{"compound": "Heusler ZrPd2Al", "space_group": "Fm-3m", "method": "LDA", "unit cell volume [Å³]": 253.9, "number of formula units Z": 4}
{"compound": "B4SbAs2P", "space_group": "P-42m", "method": "GFN1-xTB (tight binding)", "unit cell volume [Å³]": 108.8, "number of atoms in the cell": 8, "volume per atom [Å³]": 13.60}
{"compound": "GaBS3", "space_group": "Cc", "method": "r2SCAN", "unit-cell volume [Å³]": 352.2, "number of formula units Z": 4}
{"compound": "Nb4Li3KO8", "space_group": "P-3m1", "method": "r2SCAN", "volume of the unit cell [Å³]": 164.5, "number of atoms in the cell": 16}
{"compound": "Sn3TiCa4Si4O20", "space_group": "P-1", "method": "HSE06", "unit cell volume [Å³]": 387.2, "number of atoms in the cell": 32, "volume per atom [Å³]": 12.10}
{"compound": "AgCd2InS4", "space_group": "Cm", "method": "r²SCAN+rVV10", "cell volume (16 atoms) [Å³]": 394.4}
{"compound": "In2SrP2", "space_group": "R-3m", "method": "PBEsol", "cell volume (hexagonal axes) [Å³]": 385.9, "number of formula units Z": 3}
{"compound": "niobium(IV) telluride (NbTe2)", "space_group": "P63/mmc", "method": "r²SCAN+rVV10", "unit cell volume (Z = 2) [Å³]": 166.9}